r2SCAN gives orthorhombic AuC3N3Zn (space group Ima2, #46) a magnetic moment of 0.00 μB per formula unit. HISS gives trigonal BaNbO6Rh (space group P312, #149) (remark: another spin order may be lower) a magnetic moment of 2.00 μB/formula unit. r²SCAN+rVV10 gives chalcopyrite silver gallium ditelluride a magnetic moment of 0.00 μB per formula unit. r2SCAN predicts that Cd2AsBr (space group I-42d) has a magnetic moment of 0.00 μB/formula unit.